We ran r2SCAN on AuAgScY [F4̄3m, cubic] and found that its per-atom electron population of the occupied Au(5d) states is 9.6 and its normalized first moment of the occupied Au 5d projected density of states about EF is -5.07 eV.
We ran r2SCAN+rVV10 on Ba2Hf3Se8 [C2/m] and found that its shortest Hf–Se bond length is 2.61 Å and its shortest Ba–Se bond length is 3.19 Å.
When MnSnO₄ [P2₁/c, monoclinic] is calculated with r2SCAN, the ΔHf is -1.92 eV per atom.
When tetragonal GeO₂(100) deposited on cubic Hg₃S₂Cl₂(100) is calculated with r2SCAN+rVV10 with HSE06 band edges, the valence band offset ΔEv (positive if lower in Hg₃S₂Cl₂) is -1.44 eV and the conduction band offset ΔEc (positive if lower in Hg₃S₂Cl₂) is -0.76 eV.
We ran r2SCAN on a random mixed crystal of SnₓTi₁₋ₓO₂ (x = 0.381) [P4₂/mnm, tetragonal] and found that its volume is 11.1 Å³ per atom.
We ran r2SCAN on In₂CuSc [Cmcm, orthorhombic] and found that its CIELAB lightness is 77, its CIE a* is 1, its color parameter b* is 1 and its CIE 1976 a,b chroma is 2.
When Ni₂Cu₄SiGeO₁₀ [Cm, monoclinic] (+2.25% [001] uniaxial strain, lateral dimensions fixed) is calculated with PBEsol (remark: doubtful: two programs disagree under PBEsol), the net magnetic moment μ is 0.23 μB/atom.
We ran r2SCAN with HSE06's shift on amorphous Te₅₁Ge₁₉Sb₁₈Se₁₂ (remark: a learned potential made the glass; this method failed a lab check: Tauc gap, between like materials) and found that its calculated E_Tauc is 0.693 eV.
When holes in the valence band of Mo₃Ag₂Te₃O₁₆ [C2, monoclinic] is calculated with r2SCAN + spin-orbit coupling (remark: The holes are so heavy that they may hop rather than move in bands, which the calculation assumes), the Seebeck coefficient S at T = 900 K and doping concentration 1e+18 cm⁻³ is 778 μV/K, the Seebeck coefficient S at T = 900 K and doping concentration 1e+19 cm⁻³ is 580 μV/K, the Seebeck coefficient S at T = 900 K and doping concentration 1e+20 cm⁻³ is 381 μV/K and the Seebeck coefficient S at T = 900 K and doping concentration 1e+21 cm⁻³ is 181 μV/K.
When Mo₃InLiO₈ [P3m1, trigonal] is calculated with r2SCAN+U shifted to the HSE06 gap, the static index of refraction (electronic only) is 2.62, the clamped-ion dielectric permittivity ε(∞) is 6.86, the refractive index n (λ = 589 nm) is 2.83, the long-wavelength birefringence is 0.546, the birefringence at a wavelength of 589 nm is 0.726 and the direct absorption onset at α = 1 μm⁻¹ is 2.68 eV.
When IrMgCa [Pnma, orthorhombic] is calculated with r2SCAN, the single-crystal elastic constant C11 is 116 GPa, the single-crystal elastic constant C12 is 53.3 GPa, the single-crystal elastic constant C13 is 45.2 GPa, the single-crystal elastic constant C22 is 106 GPa, the single-crystal elastic constant C23 is 62.8 GPa and the single-crystal elastic constant C33 is 120 GPa.
We ran r2SCAN on crystalline Nb/HfO₂, with 7 O/nm² at the interface (remark: a learned potential made the glass; this method failed its lab check) and found that its effective work function of the metal on the dielectric is 4.160 eV.